Calculated properties

[r2SCAN+rVV10] RuPbCl₆ [#12]: magnetization M = 0.0 μB per atom
[r²SCAN] MnPd3Pt12 [P4/mmm]: magnetization M = 0.1 μB per atom
[revTPSS] CrC [#225], -1.6% biaxial strain in the (110) plane: magnetization M = 0.8 μB per atom
[r2SCAN+rVV10] Sn₂GeAs₄ [#194]: magnetization M = 0.0 μB per atom
[r2SCAN+U] CaFeGe2O6 [C2/c]: magnetization M = 0.0 μB per atom
[r²SCAN] Mg3IrO6 [Ia-3]: magnetization M = 0.0 μB per atom
[r2SCAN+rVV10] NiPSe₃ [#12]: magnetization M = 0.0 μB per atom
[HSE] ZnMnLa₂As₂Se₂ [#115] (remark: not the ground state): magnetization M = 0.0 μB per atom
[LDA] Co₄Si [#87], spins up-up-down (remark: doubtful): magnetization M = 0.0 μB per atom
[r2SCAN+U] BaFe₂P₂O₇F₂ [#59]: magnetization M = 0.0 μB per atom
[SOGGA] AlCo₃ [#139]: magnetization M = 1.0 μB per atom
[r2SCAN+U] Ba2CoF6 [I4/mmm]: magnetization M = 0.0 μB per atom